Calculated properties

crystal; space group; theory; phonon contribution to the entropy (T = 50 K) [J/(mol K)]; phonon contribution to the entropy (T = 100 K) [J/(mol K)]; phonon contribution to the entropy (T = 200 K) [J/(mol K)]; phonon contribution to the entropy (T = 298 K) [J/(mol K)]; phonon contribution to the entropy (T = 600 K) [J/(mol K)]; phonon contribution to the entropy (T = 1000 K) [J/(mol K)]; expt.
LaCrO4(OH); P21/c; r²SCAN; 15.2; 49.6; 113.6; 164.0; 274.4; 366.4; -
takedaite (Ca3B2O6); -; r²SCAN; 10; 42; 119; 186; 334; 462; standard entropy = 183.7 J/(mol K) (298 K)
rhombohedral CsTe2O6; R-3m, #166; r²SCAN; 26.1; 68.4; 147.6; 212.4; 349.2; 459.9; -
D019 InTi3; -; r²SCAN; 7.6; 34.4; 85.6; 121.6; 188.8; 239.2; -
La2FeAlO6; R-3; r²SCAN+U; 14; 51; 133; 204; 356; 478; -
monoclinic Ni2MgTeO6; P21/c, #14; r²SCAN+U; 8; 38; 112; 178; 326; 447; -
CrMoSe4; P-6m2; r²SCAN+rVV10; 15.6; 54.6; 128.4; 181.2; 280.8; 356.4; -
monoclinic Sr2SnO8H8; P21/c, #14; r²SCAN; 21; 78; 196; 294; 521; 714; -